Calculated properties

[r²SCAN+U+rVV10] RbSrTiCl6 in Cc, No. 9: conventional cell volume (Z = 4) = 947.2 Å³, volume per atom = 26.31 Å³
[PET-OMat-S (machine-learned potential)] Ti6In2N in P-3m1, No. 164: unit cell volume (9 atoms) = 147.5 Å³
[PBEsol] Co2Pd2SbAs in P4mm: volume of the unit cell = 87.22 Å³, number of formula units Z = 1, volume per atom = 14.54 Å³
[PBEsol] Zn2GePbP4 in I-4: unit cell volume = 345.0 Å³, number of atoms in the cell = 16
[rev-vdW-DF2] AlTe in P63/mmc, No. 194: volume of the unit cell (Z = 4) = 251.3 Å³
[LDA] Hg2SeTe in I-42d: unit cell volume = 494.6 Å³, number of formula units Z = 4
[r2SCAN] ScPdZn in Pnma: volume of the conventional unit cell (12 atoms) = 204.4 Å³
[HSE06] Rb2KNaCu2P2 in Pm, No. 6: unit cell volume = 218.0 Å³, number of atoms in the cell = 8, volume per atom = 27.25 Å³
[r2SCAN] BiTa3O9 in P21/m, No. 11: volume of the unit cell = 335.4 Å³, number of formula units Z = 2
[r2SCAN] AuInGa2O6 in C2/m, No. 12: cell volume V (Z = 2) = 233.0 Å³
[r2SCAN] Ta2WCN2 in Amm2, No. 38: volume of the conventional unit cell (12 atoms) = 128.0 Å³, volume per atom = 10.67 Å³
[r2SCAN] Pr2PdO4 in Cmce, No. 64: unit-cell volume = 413.6 Å³, number of formula units Z = 4, volume per atom = 14.77 Å³